DFT results

full-Heusler Ru2VSi was studied in PBEsol+DMFT (remark: not the ground state), where its γ equals 15.024 mJ/(mol K²).
MoZrSe4 [C2/m] was studied in PBEsol+DMFT, where its γ equals 29.292 mJ/(mol K²).
MoOBr2I2 [C2/m] (under biaxial strain of +0.75% in the (001) plane) was studied in PBEsol+DMFT, where its γ equals 4.230 mJ/(mol K²).
Within PBEsol+DMFT, chromium gallium carbide MAX phase (Cr2GaC) is found to have a γ of 10.768 mJ/(mol K²). In experiments on Cr2GaC (P63/mmc), the Sommerfeld coefficient is 20.248 mJ/(mol K²) (Cr2AlC type, specific heat).
Within PBEsol+DMFT, Ti3Pt2CoAl3 [P-62m] is found to have a γ of 13.833 mJ/(mol K²).
Within PBEsol+DMFT, Ti2Te3 [R-3] is found to have a γ of 13.440 mJ/(mol K²).
Fe4ReV [F-43m] (under biaxial strain of -2% in the (001) plane) was studied in PBEsol+DMFT, where its γ equals 50.886 mJ/(mol K²).
Co3Ag2Ru3 [P3m1] was studied in PBEsol+DMFT (remark: not the ground state), where its γ equals 51.528 mJ/(mol K²).
HfTiZn [P4/nmm] was studied in PBEsol+DMFT, where its γ equals 8.181 mJ/(mol K²).
Within PBEsol+DMFT, Fe2Pr [Fd-3m] is found to have a γ of 45.93 mJ/(mol K²).
Ti3Cu4 [I4/mmm] was studied in PBEsol+DMFT, where its γ equals 16.149 mJ/(mol K²).
Within PBEsol+DMFT, Al4PtNiCo4Ir2Ti4 [I-42m] is found to have a γ of 67.20 mJ/(mol K²).